Computed values

Q: What does r2SCAN give for CdGeO3 perovskite?
A: The root-mean-square displacement of Cd along one axis at 298 K is 0.071 Å, the root-mean-square displacement of Ge along one axis at 298 K is 0.054 Å and the root-mean-square displacement of O along one axis at 298 K is 0.074 Å.

Q: What does r2SCAN+rVV10 give for triclinic C8H21Cl2NOPdS2 in P-1?
A: The O quadrupolar coupling constant C_Q (absolute value) is 8.87 MHz and the highest O NQR frequency is 2.43 MHz.

Task: estimate the AM05 result for the (10-10) facet of trigonal MoP2V in P-3m1 (t_film = 10.9 Å) (remark: doubtful: it includes the strain energy of another functional's geometry).
Answer: γ_surf 1.99 J m⁻²

Task: estimate the r2SCAN result for the (110) facet of tetragonal GeS4Si in I-4 (S-terminated, with SiS2 beneath, from the bulk band edges).
Answer: surface IP 7.08 eV

Q: What does r2SCAN give for monoclinic AuGe3La2 in C2/m?
A: The absorptive part ε_2 of the interband dielectric function averaged from 800 to 2500 nm is 22.

Task: estimate the r2SCAN result for triclinic Co4Si in P-1.
Answer: D(E_F) 0.73 per eV per atom

Q: What does r2SCAN+rVV10 give for monoclinic Cl6CsInNb in C2/c?
A: The electron effective mass m* is 5.80 m0.

Q: What does r2SCAN give for monoclinic In2N5Sc2Y in Cm (remark: without LO-TO splitting)?
A: The maximum zone-center phonon frequency (no LO-TO splitting) is 606 cm-1.